Calculations on OsSi (space group Pm3̄m) with a learned potential, harmonic, at constant volume, without any electrons' part, on a structure that the potential relaxed and DFT didn't yield a harmonic heat capacity at 298 K by a learned potential of 44.2 J/(mol K).